ZnO-Ga₂O₃-In₂O₃ glass (26.8 mol% Ga₂O₃ and 18.1 mol% In₂O₃, balance ZnO) / r2SCAN+rVV10 (remark: a learned potential made the glass) / phonon entropy Sph (T = 300 K) 2.63 k_B per atom / zero point energy EZP 63.2 meV/atom
ZrO₂-HfO₂-SiO₂ glass (molar ratio 42:32:26) / r2SCAN+rVV10 (remark: a learned potential made the glass) / phonon entropy Sph (T = 300 K) 2.19 k_B per atom / zero point energy EZP 77.1 meV/atom
SnO₂-In₂O₃-SiO₂ glass (molar ratio 85.1:6.4:8.5) / r2SCAN+rVV10 (remark: a learned potential made the glass) / phonon entropy Sph (T = 300 K) 2.33 k_B per atom / zero point energy EZP 71.0 meV/atom
SnO₂-ZnO-In₂O₃ glass (29.7 mol% ZnO and 14.3 mol% In₂O₃, balance SnO₂) / r2SCAN+rVV10 (remark: a learned potential made the glass) / phonon entropy Sph (T = 300 K) 2.56 k_B per atom / zero point energy EZP 64.3 meV/atom
non-crystalline Fe₅₅Co₃₄Ta₁₁ / r2SCAN meta-GGA (remark: a learned potential made the glass; some cells are partly ordered) / phonon entropy Sph (T = 300 K) 3.68 k_B per atom / zero point energy EZP 35.4 meV/atom
ZnO-SiO₂-In₂O₃-Ga₂O₃ glass (molar ratio 62.2:26.7:6.7:4.4) / r2SCAN+rVV10 (remark: a learned potential made the glass) / phonon entropy Sph (T = 300 K) 2.45 k_B per atom / zero point energy EZP 73.1 meV/atom
Ta₂O₅-ZrO₂-Al₂O₃ glass (molar ratio 50.8:41.3:7.9) / r2SCAN+rVV10 (remark: a learned potential made the glass) / phonon entropy Sph (T = 300 K) 2.35 k_B per atom / zero point energy EZP 72.6 meV/atom
non-crystalline Co₃₈Ni₃₃B₂₉ / r2SCAN meta-GGA (remark: a learned potential made the glass) / phonon entropy Sph (T = 300 K) 2.83 k_B per atom / zero point energy EZP 53.8 meV/atom